formula & symmetry & case & method & remark & result & expt. \\
\hline
monoclinic Mg$_{3}$Se$_{2}$S & #9 & selenium-site nitrogen ($\mathrm{N_{Se}}$), at (0.38, 0.25, 0.63), Wyckoff 4a & r2SCAN+rVV10 with HSE06 band edges & - & E$_{ZPL}$ (electron capture, initial charge 0) 2.93 eV; Franck–Condon shift for electron capture at charge 0 0.65 eV; average phonon energy for electron capture in charge state 0 40 meV; lower bound on the HR factor for electron capture at charge 0 16.2; classical electron capture barrier for charge state 0 2.00 eV; emission peak energy for radiative electron capture in charge state 0 2.28 eV & - \\
hexagonal Ta$_{4}$AuGaC$_{2}$ & #187 & - & r2SCAN & - & wavelength of the dip in R(λ) 420 nm; R at the reflectance dip 44 % & - \\
rhombohedral PbGe$_{2}$I$_{6}$ & #166 & - & r2SCAN+rVV10 & - & ΔE$_{hull}$ 12 meV atom⁻¹; cohesive energy per atom 2.65 eV per atom; mass density 5.47 g/cc; ΔE$_{f}$ with SOC -0.402 eV per atom & - \\
hexagonal CaRuO$_{3}$ & #182 & - & PBEsol+U & - & maximum longitudinal piezoelectric stress coefficient 0.04 C m⁻²; effective d$_{33}$ along the optimum direction 0.2 pC/N; largest shear piezoelectric strain coefficient 3.2 pC/N; hydrostatic piezoelectric strain coefficient (magnitude) 0.0 pC/N; maximum longitudinal piezoelectric voltage coefficient g$_{33}$* 1.9 mV m/N; highest electromechanical coupling constant K² (thickness mode) 0.0 % & - \\
orthorhombic CsNiNp$_{2}$S$_{4}$ & #63 & - & r2SCAN & - & ρ × λ (worst axis) 958 ×10⁻¹⁶ Ω m²; transport spin polarization 100 % & - \\
wurtzite BeTe & - & lithium interstitial ($\mathrm{Li_{i}}$), in the growth environment that most promotes this defect & r2SCAN with HSE06 band edges & - & formation energy with the Fermi level at midgap 1.53 eV & - \\
triclinic Ag$_{5}$Au$_{3}$S$_{4}$ & #1 & - & r2SCAN & - & ΔE$_{hull}$ 28 meV atom⁻¹; cohesive energy per atom 3.15 eV per atom; mass density 8.30 g/cc; ΔE$_{f}$ with SOC -0.106 eV per atom & - \\
(20$\bar{1}$) monoclinic Mo$_{3}$Al$_{2}$Si$_{4}$ surface & #5 & - & r2SCAN & - & surface formation energy 2.18 J/m^2 & - \\
MgYFe4 & F-43m & - & PBEsol+SOC & - & net magnetic moment μ 1.38 μB/atom & - \\
orthorhombic Sc$_{2}$Te$_{3}$ & #43 & - & HSE06 & - & calculated band gap 0.97 eV & - \\
parsonsite (Pb$_{2}$UO$_{2}$(PO$_{4}$)$_{2}$) & - & neutral vacancy on the phosphorus sublattice ($\mathrm{V_{P}}$), 2i, frac. coords. 0.13 0.97 0.18, μ_P at the P-rich limit & r2SCAN & - & unrelaxed E$_{form}$ 16.36 eV; change in net magnetic moment 1 Bohr magnetons & - \\
zircosulfate (Zr(SO$_{4}$)$_{2}$·4H$_{2}$O) & - & - & r2SCAN+rVV10 & - & abs(C$_{Q}$) for S 2.68 MHz; S NQR frequency ν$_{NQR}$ (highest line) 1.37 MHz & - \\
NdMgPO & R-3m & +1.6% biaxial strain in the (11-20) plane & HSE06 & - & max. atomic spin moment m$_{s}$ 2.824 Bohr magnetons & - \\
orthorhombic Sc$_{2}$Fe$_{3}$Si & #38 & - & r2SCAN & - & E$_{f}$ -0.35 eV per atom & - \\
(110) pseudocubic Si$_{3}$P$_{4}$ surface & #215 & half a layer of SiP$_{2}$ termination above P & r2SCAN & - & surface formation energy 0.99 J/m^2 & - \\
orthorhombic YGe$_{3}$ & #63 & - & r2SCAN & - & elastic tensor component C$_{44}$ 58.3 GPa; elastic tensor component C$_{55}$ 72.5 GPa; elastic tensor component C$_{66}$ 54.8 GPa & - \\
trigonal Ca$_{5}$MgTe$_{6}$ & #157 & - & PBEsol & - & mean clamped-ion dielectric constant 5.361; zero-frequency electronic refractive index (directional average) 2.315 & - \\
tetragonal ScAu$_{3}$ & #139 & - & r2SCAN & - & unscreened Drude plasma frequency ħω_p 5.29 eV; lowest unscreened intraband plasma energy over electric-field directions 4.60 eV; lowest plasmon energy 10.77 eV; LSPR quality factor −ε′/ε″ (λ = 633 nm) 0.20; solar absorptance at zero transmittance 41 %; T$_{vis}$ of a 10 nm film 39 % & - \\
Pb3SI3Br & P21/m & - & r2SCAN+rVV10 & - & rate of change of the band gap with pressure -51.9 meV/GPa; calculated band-gap deformation potential dE_g/d ln V 1.18 eV; calculated dE_g^dir/d ln V 1.60 eV; incompressibility K 22.6 GPa & - \\
trigonal SrTa$_{2}$O$_{6}$ & #162 & - & r2SCANh, of the electrons alone, at long wavelengths & - & birefringence Δn 0.277; refr. index 1.903 & - \\
trigonal ZnS & #156 & under biaxial strain of -1.6% in the (11$\bar{2}$0) plane & HSE06 & - & calculated band gap 3.44 eV & unstrained ZnS (phase not stated): band gap = 3.67 eV (bulk) \\
orthorhombic ordered ScSe$_{0.75}$S$_{0.25}$ & #65 & - & r2SCAN & - & mass density 4.72 g/cc; E$_{compound}$ − E$_{competing}$ phases 36 meV atom⁻¹; cohesive energy per atom 5.21 eV per atom; DOS at the Fermi level 0.50 per eV per atom & - \\
monoclinic LaY$_{3}$Sb$_{2}$Se$_{2}$ & #6 & - & PET-OMAD-S (machine-learned potential) & - & atomic volume 26.9 Å3/atom & - \\
PtGe/diamond(111) Schottky junction & - & - & r2SCAN with HSE06 band edges & this method failed its lab check & Schottky barrier to the conduction band 4.51 eV; Schottky barrier to the valence band 0.78 eV & - \\